DFT results

## ZrCuSiP (P4/nmm)
DFT (r2SCAN) results
interband ε2 (3 eV): 15
interband ε2 (5 eV): 14

## intermetallic LaAgZnGa2 (I-4m2)
DFT (r2SCAN) results
interband ε2 (3 eV): 11
interband ε2 (5 eV): 9.3

## intermetallic Sr2Ni3 (Cmce)
DFT (r2SCAN) results
interband ε2 (3 eV): 10
interband ε2 (5 eV): 4.5

## intermetallic MgZn2Ga3 (Cmmm)
DFT (r2SCAN) results
interband ε2 (0.5 eV): 104
interband ε2 (0.75 eV): 90
interband ε2 (1 eV): 53
interband ε2 (1.25 eV): 48
interband ε2 (1.5 eV): 40
interband ε2 (2 eV): 27

## rhodium chromium antimonide Rh2CrSb (I4/mmm)
DFT (r2SCAN) results
interband ε2 (3 eV): 16
interband ε2 (5 eV): 8.7

## yttrium cobalt rhodium silicide YCo2RhSi2 (Imma)
DFT (r2SCAN) results
interband ε2 (0.5 eV): 41
interband ε2 (0.75 eV): 39
interband ε2 (1 eV): 30
interband ε2 (1.25 eV): 35
interband ε2 (1.5 eV): 31
interband ε2 (2 eV): 18

## intermetallic Ag3In (Pmmn)
DFT (r2SCAN) results
interband ε2 (3 eV): 8.5
interband ε2 (5 eV): 3.4

## intermetallic BaAg2Au4 (I4/mmm)
DFT (r2SCAN) results
interband ε2 (3 eV): 6.4
interband ε2 (5 eV): 4.7

## intermetallic Mg3CuSn (Pmma)
DFT (r2SCAN) results
interband ε2 (3 eV): 7.7
interband ε2 (5 eV): 2.4

## Ca2Pt3GeSi4 (P-4m2)
DFT (r2SCAN) results
interband ε2 (0.5 eV): 88
interband ε2 (0.75 eV): 44
interband ε2 (1 eV): 28
interband ε2 (1.25 eV): 20
interband ε2 (1.5 eV): 21
interband ε2 (2 eV): 15

## YZrCu4Si4 (P4/mmm)
DFT (r2SCAN) results
interband ε2 (0.5 eV): 32
interband ε2 (0.75 eV): 27
interband ε2 (1 eV): 30
interband ε2 (1.25 eV): 33
interband ε2 (1.5 eV): 29
interband ε2 (2 eV): 21

## Sr2Au5Si3 (Ibam)
DFT (r2SCAN) results
interband ε2 (0.5 eV): 111
interband ε2 (0.75 eV): 64
interband ε2 (1 eV): 38
interband ε2 (1.25 eV): 25
interband ε2 (1.5 eV): 20
interband ε2 (2 eV): 15

## LaCuAg2 (C2/c)
DFT (r2SCAN) results
interband ε2 (0.5 eV): 62
interband ε2 (0.75 eV): 37
interband ε2 (1 eV): 30
interband ε2 (1.25 eV): 22
interband ε2 (1.5 eV): 17
interband ε2 (2 eV): 16

## intermetallic LaY2Ir9 (R-3m)
DFT (r2SCAN) results
interband ε2 (3 eV): 18
interband ε2 (5 eV): 8.0

## intermetallic RuIrZnGa (F-43m)
DFT (r2SCAN) results
interband ε2 (0.5 eV): 38
interband ε2 (0.75 eV): 21
interband ε2 (1 eV): 7.6
interband ε2 (1.25 eV): 4.4
interband ε2 (1.5 eV): 4.8
interband ε2 (2 eV): 5.5

## intermetallic TaMo (Pm-3m)
DFT (r2SCAN) results
interband ε2 (3 eV): 19
interband ε2 (5 eV): 18